Ba2S4Si (space group No. 62); r2SCAN+rVV10; E_form: -1.92 eV atom⁻¹